Task: estimate the r²SCAN result for monoclinic ReCoCu₂AuGe in Cm.
Answer: mass density 12.84 g/cm3, signed distance to the hull of all other phases (positive above) 84 meV/atom, cohesive energy per atom 4.53 eV/atom and DOS at EF 0.36 per eV per atom

Task: estimate the r2SCAN0 result for triclinic Sr₁₆AuZr₇O₃₂ in P-1.
Answer: mass density 5.38 g/cm3 and signed distance to the hull of all other phases (positive above) 45 meV/atom